- Ge2O6Ti in No. 15, vanadium-on-Ti substitution, under the most favorable growth conditions for the defect: r2SCAN with HSE06 band edges defect formation energy of the +1 charge state for E_F at the valence band edge -2.23 eV, defect formation energy of the 0 charge state for E_F at the valence band edge 0.47 eV, defect formation energy of the -1 charge state for E_F at the valence band edge 4.11 eV, defect formation energy of the -2 charge state for E_F at the valence band edge 9.59 eV